Compound; Space group; System; Functional; Result
La8RuAg2C; P-1; -; r2SCAN; "elastic stiffness constant C24 1.5 GPa; elastic stiffness constant C25 -2.6 GPa; elastic stiffness constant C26 -0.5 GPa; elastic stiffness constant C34 -5.0 GPa; elastic stiffness constant C35 -4.4 GPa; elastic stiffness constant C36 0.9 GPa"
CaZnP; C2/m; +3% uniaxial strain along [010], other dimensions held; PBEsol; lowest zone-centre optic mode frequency (negative when imaginary) 122.6 cm^-1